crystal  symmetry  method  result
SnPbGe3Si3  Pm, No. 6  HSE06  unit cell volume (8 atoms) 199.1 Å³
H2HgNCl  Pmma, No. 51  rVV10  unit cell volume 154.2 Å³; number of formula units Z 2
Hg3Zn2Te5  I-4m2, No. 119  PBEsol  unit cell volume 634.5 Å³; number of formula units Z 2
Al4P3Sb  Cm, No. 8  SevenNet-0 (machine-learned potential)  unit cell volume 361.8 Å³; number of formula units Z 2
strontium titanate (SrTiO3)  P2_1/m, No. 11  PET-MAD-S 1.6 (machine-learned potential)  unit cell volume 164.2 Å³; number of formula units Z 2
LaRhAs  I4_1md, No. 109  PET-OMat-S (machine-learned potential)  unit cell volume 267.9 Å³; number of formula units Z 4; volume per atom 22.32 Å³
In2BiSb3  P-6m2, No. 187  PET-OMat-S (machine-learned potential)  unit cell volume (Z = 1) 177.6 Å³
ordered Zr0.5Ti0.5Ge  Pmmn, No. 59  optB88-vdW  unit cell volume 146.1 Å³; number of atoms in the cell 8; volume per atom 18.26 Å³